{"compound": "Mg2Hg", "space_group": "I4/mmm", "method": "DFT-r2SCAN", "bulk modulus [GPa]": 52}
{"compound": "NiPdPuO6", "space_group": "P-31c", "method": "r2SCAN+U", "energy of formation [eV/atom]": -1.61}
{"compound": "olivine magnesium orthogermanate", "method": "an optimally tuned hybrid (PBE-based, with a spin-orbit correction)", "computed excess of the least direct gap over the band gap, by the optimally tuned hybrid [eV]": 0.00}
{"compound": "Cs2Gd6N2Te7", "space_group": "C2/m", "method": "r2SCAN+rVV10", "volume [Å³/atom]": 33.2}
{"compound": "LiGa2Al", "space_group": "P4/mmm", "method": "DFT-r2SCAN", "energy of formation [eV/atom]": -0.15}
{"compound": "LaMnTe4", "space_group": "P4/nmm", "system": "double counting: fixed, kelvin: 600, wavelength: 633", "method": "r2SCAN+DMFT at 600 K with no U on the anions and a fixed double counting, paramagnetic, from the conductivity under 0.5 eV", "plasma energy of the conductivity under 0.5 eV by DMFT [eV]": 4.54}
{"compound": "La3Si5", "space_group": "P-62c", "method": "DFT-r2SCAN", "bulk modulus [GPa]": 77}
{"compound": "Ag2ZrF6", "space_group": "P21/c", "method": "DFT-r2SCAN", "nearest neighbours (Zr–F) [Å]": 2.01, "nearest neighbours (Ag–F) [Å]": 2.38}
{"compound": "Fe8Al2Si", "space_group": "C2/m", "system": "spins alternating (010) planes", "method": "rMS-RPBEl", "net moment [μB/atom]": 0.00}
{"compound": "TlSrCrCl6", "space_group": "P-31c", "method": "DFT-HSE06", "computed band gap [eV]": 3.08}
{"compound": "ZrCu7Ga5", "space_group": "Imm2", "method": "DFT-r2SCAN", "plasma frequency [eV]": 4.74, "rms Fermi velocity [×10⁵ m/s]": 6.73, "resistivity times mean free path [×10⁻¹⁶ Ω m²]": 15.4, "lowest plasma frequency [eV]": 4.35, "highest plasma frequency [eV]": 5.35, "resistivity times mean free path along best axis [×10⁻¹⁶ Ω m²]": 12.1}
{"compound": "K2Zn(SeO4)2·6H2O", "space_group": "P21/c", "method": "DFT-r2SCAN", "electrons per atom (filled shells, K 3p)": 6.0, "band centre from the valence band top (filled shells, K 3p) [eV]": -10.90, "electrons per atom (filled shells, Zn 3d)": 10, "band centre from the valence band top (filled shells, Zn 3d) [eV]": -3.19, "electrons per atom (filled shells, H 1s)": 0.4, "band centre from the valence band top (filled shells, H 1s) [eV]": -6.63}